Simulation summary

* As12Eu11Zn6 (C2/m, no. 12): r2SCAN+rVV10 band centre from the Fermi level (filled shells, As 4s) -11.18 eV, electrons per atom (filled shells, As 4p) 3.9, band centre from the Fermi level (filled shells, As 4p) -2.97 eV
* RbCuPaTe4 (P21/m): r2SCAN+rVV10 band centre from the Fermi level (filled shells, Pa 5f) -1.51 eV, electrons per atom (filled shells, Te 5s) 1.7, band centre from the Fermi level (filled shells, Te 5s) -11.22 eV, electrons per atom (filled shells, Te 5p) 4.4, band centre from the Fermi level (filled shells, Te 5p) -2.80 eV
* BaNiS3Y (Cmcm, no. 63): r²SCAN band centre from the Fermi level (filled shells, S 3p) -3.72 eV
* Hg2InSe (C2/m, no. 12): r2SCAN+rVV10 band centre from the Fermi level (filled shells, Se 4p) -3.32 eV
* La2P4YZr (P2/m, no. 10): r²SCAN band centre from the Fermi level (filled shells, P 3p) -2.75 eV
* C2Hf4InTl (P-6m2, no. 187): r²SCAN band centre from the Fermi level (filled shells, In 5s) -5.42 eV, electrons per atom (filled shells, In 5p) 2.2, band centre from the Fermi level (filled shells, In 5p) -2.54 eV, electrons per atom (filled shells, C 2p) 3.3, band centre from the Fermi level (filled shells, C 2p) -3.68 eV
* La8GeBi3Te4 (R-3m): r2SCAN+rVV10 band centre from the Fermi level (filled shells, Ge 4p) -1.47 eV, electrons per atom (filled shells, Bi 6s) 1.5, band centre from the Fermi level (filled shells, Bi 6s) -10.82 eV, electrons per atom (filled shells, Bi 6p) 3.7, band centre from the Fermi level (filled shells, Bi 6p) -2.27 eV, electrons per atom (filled shells, Te 5s) 1.6
* AuSe4Sn5 (I4/mmm, no. 139): r2SCAN+rVV10 band centre from the Fermi level (filled shells, Se 4p) -3.75 eV
* CoFeNpP2 (I-4m2, no. 119): r²SCAN band centre from the Fermi level (filled shells, Co 3d) -2.50 eV, electrons per atom (filled shells, P 3p) 3.5, band centre from the Fermi level (filled shells, P 3p) -4.88 eV
* As2Au2La (Cmcm, no. 63): r²SCAN band centre from the Fermi level (filled shells, As 4s) -10.70 eV, electrons per atom (filled shells, As 4p) 3.6, band centre from the Fermi level (filled shells, As 4p) -2.77 eV
* Ba7Ga4Sb9 (Pmmn, no. 59): r2SCAN+rVV10 band centre from the Fermi level (filled shells, Sb 5s) -8.98 eV, electrons per atom (filled shells, Sb 5p) 4.2, band centre from the Fermi level (filled shells, Sb 5p) -2.08 eV
* CNbPV (P63mc, no. 186): r²SCAN band centre from the Fermi level (filled shells, P 3p) -4.31 eV